Calculated properties

DFT (r2SCAN) gives K2ClF6 (space group C2/m) a formation energy of -1.69 eV per atom. DFT (r2SCAN) predicts that CaGe4O9 (space group C2) (at 300 K) has a cubic forces at classical thermal displacements percent of harmonic of 14, a four phonon percent of heat carrying phonons scattering of 5 and a tunnelling percent of conductivity of 9. r2SCAN and r2SCAN+rVV10 predicts that Bi4GeS7 (space group Cm, #8) (remark: has imaginary modes) has an electronic permittivity of 14.1, a refractive index of 3.76, a birefringence of 0.711, a reflectance below the gap of 0.336, an electronic polarisability of 57.5 Å³ per formula unit and a highest polar longitudinal frequency of 294 cm-1. DFT (r2SCAN) gives Zr2Se3S3 (space group Pm) (remark: signs depend on the cell's orientation) a second-harmonic coefficient (d11) of -51.6 pm/V, a second-harmonic coefficient (d31) of 6.32 pm/V, a second-harmonic coefficient (d33) of 6.13 pm/V, a second-harmonic coefficient (d13) of 4.80 pm/V, a second-harmonic coefficient (d12) of 0.24 pm/V and a second-harmonic coefficient (d32) of -0.20 pm/V. DFT (r2SCAN) gives the La-Co-Al compound La12Co7Al (space group R-3, #148) a shear modulus of 11.0 GPa, a Young's modulus of 29.2 GPa, a Poisson ratio of 0.32, a density of 6.33 g/cm³, a hydrostatic bulk modulus of 27.6 GPa and a universal anisotropy index of 3.1. hybrid DFT (HSE06) gives strontium gold aluminum arsenide (Sr2Au3Al4As) (space group P-4m2, #115) a formation energy of -0.62 eV per atom. HSE06+D3 gives zinc-blende beryllium telluride a volume of 21.3 Å³ per atom. hybrid DFT (HSE06) predicts that tungsten ruthenium iridium silicide (WRu3IrSi5) (space group P4mm, #99) has a formation energy of -0.53 eV per atom.